Al4Mn3Pd [#47] | r2SCAN+SOC | m_orb(Pd) for M ∥ b 0.015 μ_B
ZrTiSb2 [P21] | MS-PBEl (remark: doubtful: it includes the strain energy of another functional's geometry) | heat of formation -0.67 eV atom⁻¹
CaPd2P2 [I4/mmm], (001) surface, ending in P over Ca and, on the other side, ending in 2 Pd over P | r2SCAN meta-GGA | average surface energy of the two slab faces 0.99 J/m^2 | mean tensile surface stress τ (in-plane average) 1.4 N/m
Ge2MgSc [#123] | r2SCAN meta-GGA | plasma energy ħω_p 6.91 eV | rms electron group velocity at E_F 8.49 ×10⁵ m/s | resistivity–mean free path product (ρλ) 9.56 ×10⁻¹⁶ Ω m² | lowest free-carrier plasma energy 5.64 eV | ħω_p (max) 7.47 eV | ρ_0λ along the best axis 8.48 ×10⁻¹⁶ Ω m²
F10PbRa4 [#166] | r2SCAN meta-GGA | heat of formation -3.76 eV atom⁻¹
B2SbP [Pmc21] | DFT (PBEsol) | volume 14.4 Å³/atom
2H-PbI2 [P-3m1], electrons | r2SCAN+SOC | S (300 K, doping 1e+18 cm⁻³) -408 μV K⁻¹ | S (300 K, doping 1e+19 cm⁻³) -220 μV K⁻¹ | S (300 K, doping 1e+20 cm⁻³) -85 μV K⁻¹ | S (300 K, doping 1e+21 cm⁻³) -20 μV K⁻¹
Ge2RhSc3Zn3 [#189] | r2SCAN meta-GGA | 4s-projected electron count per Ge site in the occupied bands 1.5 | normalized first moment of the occupied Ge 4s projected density of states about E_F -8.98 eV | 4p-projected electron count per Ge site in the occupied bands 3.7 | normalized first moment of the occupied Ge 4p projected density of states about E_F -2.80 eV
BaFe2C2 [I4/mmm] | r2SCAN meta-GGA | second-order elastic constant C11 239 GPa | second-order elastic constant C12 37.9 GPa | second-order elastic constant C13 44.0 GPa | second-order elastic constant C33 169 GPa | second-order elastic constant C44 33.8 GPa | second-order elastic constant C66 121 GPa
Br2Ca3O4Si [#2] | r2SCAN meta-GGA (remark: without LO-TO splitting) | highest-frequency Γ mode without LO–TO splitting 960 cm⁻¹
Cu2MgSiTeSe3 [Cm], at 300 K | r2SCAN meta-GGA | phonon frequency below which 50% of the heat is carried for a grain size of 100 nm 42 cm⁻¹ | phonon frequency below which 90% of the heat is carried for a grain size of 100 nm 105 cm⁻¹
CrMn2Nb3 [#123] | r2SCAN meta-GGA | net spin moment 0.13 μB per atom